First-principles data

We ran DFT-PBEsol on Ga2SiO5 in Pnma, orthorhombic and found that its cell volume V (Z = 4) is 363.1 Å³.
We ran DFT-r2SCAN on rutile SnO2 and found that its unit cell volume is 72.52 Å³ and its number of atoms in the cell is 6.
We ran r2SCAN+rVV10 on AgCu2TaSe4 in P-42m, tetragonal and found that its unit-cell volume (Z = 1) is 193.4 Å³.
We ran MACE-MPA-0 (machine-learned potential) on ZrInSn in Cmcm, orthorhombic and found that its unit cell volume (12 atoms) is 275.3 Å³.
We ran DFT-r2SCAN on Rh2CuInB in P4/mmm and found that its volume of the conventional unit cell (Z = 1) is 67.46 Å³.
We ran rev-vdW-DF2 on YCo2SiAs in I4mm, tetragonal and found that its cell volume is 149.9 Å³, its number of atoms in the cell is 10 and its volume per atom is 14.99 Å³.
We ran DFT-r2SCAN on Ca2Pd9Ge3 in C2/c, monoclinic and found that its volume of the unit cell is 929.0 Å³ and its number of formula units Z is 4.
We ran DFT-HSE06 on Nb3PtN in Pmmm and found that its unit cell volume (Z = 1) is 73.51 Å³.